Compound & Symmetry & Theory & Remark & Result \\
\hline
NaTe & R3m & r²SCAN & - & volume of the conventional unit cell (hexagonal axes, 12 atoms) 387.0 Å³; volume per atom 32.25 Å³ \\
RhRu & Pm$\bar{3}$m & rVV10 & doubtful & volume of the conventional unit cell 29.61 Å³; number of atoms in the cell 2 \\